Computed values

DFT-r2SCAN predicts that CdO$_{6}$Pt$_{3}$ [No. 65] (temperature: 300) has a lattice thermal conductivity in its best direction at 300 K by the Boltzmann equation in r2SCAN of 51.91 W/(m K), a mean lattice thermal conductivity with one isotope of each element at 300 K by the Boltzmann equation in r2SCAN of 42.71 W/(m K), a share of the heat-carrying phonons' scattering that is by four-phonon collisions at 300 K by the Boltzmann equation in r2SCAN of 6.0 %, a free path beyond which half of the heat is carried at 300 K by the Boltzmann equation in r2SCAN of 169.0 nm, a lattice thermal conductivity along a at 300 K by the Boltzmann equation in r2SCAN of 39.74 W/(m K) and a lattice thermal conductivity along b at 300 K by the Boltzmann equation in r2SCAN of 33.18 W/(m K).
r2SCAN+rVV10 predicts that Cs2Zn3SnP4 [C222] (temperature: 300) has a lattice thermal conductivity in its best direction at 300 K by the Boltzmann equation in r2SCAN of 2.35 W/(m K), a mean lattice thermal conductivity with one isotope of each element at 300 K by the Boltzmann equation in r2SCAN of 2.02 W/(m K), a share of the heat-carrying phonons' scattering that is by four-phonon collisions at 300 K by the Boltzmann equation in r2SCAN of 12.0 %, a free path beyond which half of the heat is carried at 300 K by the Boltzmann equation in r2SCAN of 20.2 nm, a lattice thermal conductivity along a at 300 K by the Boltzmann equation in r2SCAN of 1.42 W/(m K) and a lattice thermal conductivity along b at 300 K by the Boltzmann equation in r2SCAN of 2.35 W/(m K).
r2SCAN+rVV10 predicts that CsGe$_{2}$Te$_{4}$Tl [No. 14] (temperature: 300) has a lattice thermal conductivity in its best direction at 300 K by the Boltzmann equation in r2SCAN of 0.45 W/(m K), a mean lattice thermal conductivity with one isotope of each element at 300 K by the Boltzmann equation in r2SCAN of 0.37 W/(m K), a share of the heat-carrying phonons' scattering that is by four-phonon collisions at 300 K by the Boltzmann equation in r2SCAN of 12.5 %, a free path beyond which half of the heat is carried at 300 K by the Boltzmann equation in r2SCAN of 26.8 nm, a lattice thermal conductivity along a at 300 K by the Boltzmann equation in r2SCAN of 0.28 W/(m K) and a lattice thermal conductivity along b at 300 K by the Boltzmann equation in r2SCAN of 0.37 W/(m K).
DFT-r2SCAN gives BeHfO$_{3}$ [No. 167] (temperature: 300) a lattice thermal conductivity in its best direction at 300 K by the Boltzmann equation in r2SCAN of 19.11 W/(m K), a mean lattice thermal conductivity with one isotope of each element at 300 K by the Boltzmann equation in r2SCAN of 18.80 W/(m K), a share of the heat-carrying phonons' scattering that is by four-phonon collisions at 300 K by the Boltzmann equation in r2SCAN of 4.0 %, a free path beyond which half of the heat is carried at 300 K by the Boltzmann equation in r2SCAN of 92.1 nm, a lattice thermal conductivity along a at 300 K by the Boltzmann equation in r2SCAN of 18.47 W/(m K) and a lattice thermal conductivity along b at 300 K by the Boltzmann equation in r2SCAN of 18.47 W/(m K).